First-principles data

formula  symmetry  method  remark  result
Ga4AlSb5  R3m  PET-MAD-S 1.6 (machine-learned potential)  -  unit cell volume (hexagonal axes, 30 atoms) 871.1 Å³; volume per atom 29.04 Å³
ZrNi₄Ag  F4̄3m, No. 216  r2SCAN meta-GGA  -  cell volume V (24 atoms) 311.3 Å³
InAuSn₈  C222, No. 21  SevenNet-0 (machine-learned potential)  doubtful: it relaxed to a cell whose proportions differ from the given one's by over 8%  cell volume V (Z = 2) 556.5 Å³; volume per atom 27.83 Å³
K4Y3ScO8  R-3m  r2SCAN meta-GGA  -  unit cell volume (hexagonal axes) 740.6 Å³; number of formula units Z 3; volume per atom 15.43 Å³
PdRhSe₄  P2/m, No. 10  r2SCAN meta-GGA  -  cell volume V (Z = 1) 121.1 Å³; volume per atom 20.18 Å³
Pb₄SnTe₅  C2/m, No. 12  DFT-LDA  -  volume of the conventional unit cell 635.1 Å³; number of atoms in the cell 20
TaSe₂H  R3m, No. 160  SCAN+rVV10  -  volume of the conventional unit cell (hexagonal axes) 203.5 Å³; number of atoms in the cell 12; volume per atom 16.96 Å³
Na2Cu2CaBi2  R-3m  r2SCAN meta-GGA  -  unit cell volume (hexagonal axes, Z = 3) 519.8 Å³
BaCaAuO₂Cl  P2/m, No. 10  SevenNet-0 (machine-learned potential)  -  unit cell volume 281.2 Å³; number of formula units Z 2; volume per atom 23.43 Å³
tin(IV) nitride  I4̄3d, No. 220  PET-OMat-S (machine-learned potential)  -  unit cell volume 427.5 Å³; number of formula units Z 4
CuMgOF₂  P6₃/mmc, No. 194  r2SCAN meta-GGA  -  unit cell volume 142.4 Å³; number of atoms in the cell 10
Hf3CN  R3m  r2SCAN+D3(BJ)-ATM  -  conventional cell volume (hexagonal axes) 214.0 Å³; number of atoms in the cell 15